{"compound": "sodium bismuth sulfide", "space_group": "Cccm", "method": "r²SCAN+rVV10", "volume of the conventional unit cell [Å³]": 742.1, "number of formula units Z": 8}
{"compound": "Fe2TeSe", "space_group": "P4mm", "method": "r²SCAN+rVV10", "conventional cell volume (8 atoms) [Å³]": 182.4}
{"compound": "Ru2PtAgAl6", "space_group": "Amm2", "method": "HSE06", "unit-cell volume [Å³]": 284.5, "number of atoms in the cell": 20, "volume per atom [Å³]": 14.22}
{"compound": "KSnAs", "space_group": "P63mc", "method": "PBE", "cell volume V (Z = 2) [Å³]": 195.8, "volume per atom [Å³]": 32.64}
{"compound": "Li3Cd", "space_group": "Fm-3m", "method": "PET-OMAD-S (machine-learned potential)", "unit cell volume (Z = 4) [Å³]": 283.0}
{"compound": "Ca5Sm2Rh", "space_group": "C2/m", "method": "PBEsol", "unit cell volume [Å³]": 1152, "number of atoms in the cell": 32, "volume per atom [Å³]": 36.00}
{"compound": "WMo2B2", "space_group": "Cmmm", "method": "r²SCAN", "cell volume V [Å³]": 114.2, "number of atoms in the cell": 10}
{"compound": "MnAl2Pd9", "space_group": "P-3m1", "method": "r²SCAN", "cell volume [Å³]": 175.5, "number of atoms in the cell": 12, "volume per atom [Å³]": 14.63}
{"compound": "ZrPtSSe3", "space_group": "Pm", "method": "MACE-MPA-0+D3(BJ) (machine-learned potential)", "unit cell volume (Z = 1) [Å³]": 132.0, "volume per atom [Å³]": 22.00}
{"compound": "CuAu-ordered GaAs0.5P0.5", "method": "GFN1-xTB (tight binding)", "conventional cell volume (4 atoms) [Å³]": 92.71, "volume per atom [Å³]": 23.18}
{"compound": "Hf2ZrSTe3Se2", "space_group": "Cm", "method": "r²SCAN+D3(BJ)", "unit-cell volume [Å³]": 501.6, "number of atoms in the cell": 18}
{"compound": "K4NiPdSe4", "space_group": "C2/m", "method": "HSE06", "cell volume V [Å³]": 533.9, "number of atoms in the cell": 20}
{"compound": "Ta2SnS6", "space_group": "C2/m", "method": "rVV10", "volume of the conventional unit cell (Z = 2) [Å³]": 425.2}
{"compound": "Cs2K2Ni3F10", "space_group": "I4/mmm", "method": "r²SCAN+U", "volume of the conventional unit cell (Z = 2) [Å³]": 508.0, "volume per atom [Å³]": 14.94}
{"compound": "niobium pentoxide", "space_group": "P21212", "method": "r²SCAN", "unit cell volume [Å³]": 174.0, "number of atoms in the cell": 14}
{"compound": "Au2AgZn", "space_group": "P4/mmm", "method": "PET-OMat-S (machine-learned potential)", "cell volume V (4 atoms) [Å³]": 68.10}
{"compound": "ZrCo2Ge3", "space_group": "I4/mmm", "method": "r²SCAN", "unit cell volume [Å³]": 363.5, "number of atoms in the cell": 24}
{"compound": "ZnPt2Si2", "space_group": "C2/m", "method": "SOGGA11", "unit cell volume [Å³]": 162.8, "number of atoms in the cell": 10}
{"compound": "La6Ce3N10", "space_group": "R-3m", "method": "r²SCAN", "conventional cell volume (hexagonal axes, Z = 3) [Å³]": 1002}
{"compound": "L12 FePt3", "method": "SevenNet-0 (machine-learned potential)", "remark": "not the ground state", "unit cell volume (4 atoms) [Å³]": 58.49}
{"compound": "CsPdThCl7", "space_group": "Pm", "method": "r²SCAN+rVV10", "unit cell volume [Å³]": 299.8, "number of formula units Z": 1}
{"compound": "K2RhF4", "space_group": "I4/mmm", "method": "r²SCAN", "cell volume (14 atoms) [Å³]": 235.3}
{"compound": "Hf5Ga3", "space_group": "P63/mcm", "method": "PET-OMAD-S (machine-learned potential)", "unit-cell volume [Å³]": 305.6, "number of formula units Z": 2}
{"compound": "Cr2GeAs", "space_group": "P21", "method": "PBE", "cell volume [Å³]": 109.9, "number of formula units Z": 2, "volume per atom [Å³]": 13.74}